When NaNCO [R3m] is calculated with GW (G₀W₀@PBE), the calculated bandgap is 7.69 eV.
We ran r2SCAN+rVV10 on TlAgCdSe2 [R3m] and found that its ρ is 7.17 g/cm3 and its crystal binding energy relative to isolated atoms is 2.87 eV atom⁻¹.
We ran PBE+D3 on berndtite (SnS₂) [P3̄m1] (ε_biax = +1.6% in the (0001) plane, all other strains zero) and found that its elastic strain energy is 5.299 meV per atom and its mean in-plane stress σ_∥ (positive = tensile) is 2.192 GPa.
We ran DFT-r2SCAN on Tl₂Re₃Se₆ [C2/c] and found that its ρ is 8.83 g/cm3, its decomposition energy (negative if stable) is -70 meV per atom and its crystal binding energy relative to isolated atoms is 4.33 eV atom⁻¹.
When CdSnF₆ [R3̄] is calculated with DFT-PBEsol, the single-crystal elastic constant C33 is 47.53 GPa, the single-crystal elastic constant C44 is 28.12 GPa, the Poisson's ratio (Hill) is 0.124, the v_L (polycrystal) is 2.705 km/s, the v_t (polycrystal) is 1.773 km/s and the elastic Debye temperature θ_D is 232.6 K.
When NaB3O5 [P21] is calculated with r2SCAN+rVV10, the shear modulus G is 31 GPa and the Young's modulus E is 82 GPa.
When Zr2AlN [P63/mmc] is calculated with the learned potential PET-MAD, at its own relaxed structure and not DFT's, the volume V after geometry optimisation with a machine-learned force field is 16.42 Å³/atom, the MLIP formation energy (MLIP-relaxed structures) is -1.202 eV atom⁻¹ and the machine-learned force field energy above the hull of competing phases at MLFF-optimised geometries is 79 meV per atom.
We ran DFT-PBE on Ga₂AlS₃Cl₃ [Pmn2₁] and found that its ρ is 2.41 g/cm3, its decomposition energy (negative if stable) is 21 meV per atom and its crystal binding energy relative to isolated atoms is 3.51 eV atom⁻¹.
We ran DFT-r2SCAN on YScB₄ [Pmmm] and found that its formation energy from the elements is -0.74 eV atom⁻¹.
We ran r2SCAN+U on Ra₂WMoO₆ [R3̄m] and found that its formation energy from the elements is -2.59 eV atom⁻¹.
We ran DFT-PBE on BaTh₃Si₄ [Pmmn] and found that its ρ is 7.09 g/cm3, its decomposition energy (negative if stable) is 25 meV per atom, its crystal binding energy relative to isolated atoms is 5.48 eV atom⁻¹ and its total density of states (TDOS) at E_F is 0.75 per eV per atom.
We ran DFT-r2SCAN on SmMgIn (112̄0) [P6̄2m] and found that its surface energy γ is 1.10 J m-2.